First-principles data

compound, symmetry, method, result
orthorhombic AgZr6N4, Cmcm, r2SCAN, ρλ product along the least favorable axis 26.5 ×10⁻¹⁶ Ω m²
orthorhombic ZrV4B2, Cmmm, r2SCAN, ρλ product along the least favorable axis 17.1 ×10⁻¹⁶ Ω m²
hexagonal CaPt2Au3, P6/mmm, r2SCAN, ρλ product along the least favorable axis 17.6 ×10⁻¹⁶ Ω m²
SrCa2LaAu4, R-3m, r2SCAN, ρλ product along the least favorable axis 15.7 ×10⁻¹⁶ Ω m²
monoclinic VNi3Pt6, P21/m, r2SCAN, ρλ product along the least favorable axis 16.8 ×10⁻¹⁶ Ω m²; current spin polarization 42 %
orthorhombic Mo2SiP, Imm2, r2SCAN, ρλ product along the least favorable axis 20.0 ×10⁻¹⁶ Ω m²
monoclinic Ta6Ru5Rh, C2/m, r2SCAN, ρλ product along the least favorable axis 26.0 ×10⁻¹⁶ Ω m²
TiNb2Ge2, P4/mbm, r2SCAN, ρλ product along the least favorable axis 40.4 ×10⁻¹⁶ Ω m²
tetragonal Ta2MnNi9, P4/mmm, r2SCAN, ρλ product along the least favorable axis 119 ×10⁻¹⁶ Ω m²
orthorhombic Ba3In2Sn2, Immm, r2SCAN, ρλ product along the least favorable axis 470 ×10⁻¹⁶ Ω m²
PbAlTeO6, P-31c, r2SCAN, ρλ product along the least favorable axis 33.9 ×10⁻¹⁶ Ω m²
hexagonal BaSnSb, P-6m2, r²SCAN+rVV10, ρλ product along the least favorable axis 23.3 ×10⁻¹⁶ Ω m²
tetragonal Y10Sn4C3, I4/mmm, r2SCAN, ρλ product along the least favorable axis 127 ×10⁻¹⁶ Ω m²
monoclinic Rb2CmO3, C2/m, r2SCAN, ρλ product along the least favorable axis 107 ×10⁻¹⁶ Ω m²; current spin polarization 100 %
monoclinic Hf4SiTe5, C2/m, r²SCAN+rVV10, ρλ product along the least favorable axis 77.5 ×10⁻¹⁶ Ω m²
tetragonal Sr2InBi5, I4/mmm, r²SCAN+rVV10, ρλ product along the least favorable axis 14.3 ×10⁻¹⁶ Ω m²
Ca2Ni12Cu5, R-3m, r2SCAN, ρλ product along the least favorable axis 16.5 ×10⁻¹⁶ Ω m²; current spin polarization 66 %
orthorhombic Hf4SiN2, Cmcm, r2SCAN, ρλ product along the least favorable axis 38.2 ×10⁻¹⁶ Ω m²
tetragonal Y5Mg4Ag, P4/mmm, r2SCAN, ρλ product along the least favorable axis 20.4 ×10⁻¹⁶ Ω m²; current spin polarization -3 %
monoclinic Eu3Ga4Ge6, C2/m, r2SCAN, ρλ product along the least favorable axis 225 ×10⁻¹⁶ Ω m²; current spin polarization -13 %
CoCu3Be4, P4/mmm, r2SCAN, ρλ product along the least favorable axis 15.8 ×10⁻¹⁶ Ω m²
tetragonal La2Rh5Zn2Sn, P4/mbm, r2SCAN, ρλ product along the least favorable axis 27.6 ×10⁻¹⁶ Ω m²
monoclinic HfZrTiPd4As4, Pm, r2SCAN, ρλ product along the least favorable axis 206 ×10⁻¹⁶ Ω m²
tetragonal TlPuO, P4/nmm, r2SCAN, ρλ product along the least favorable axis 64.1 ×10⁻¹⁶ Ω m²; current spin polarization -22 %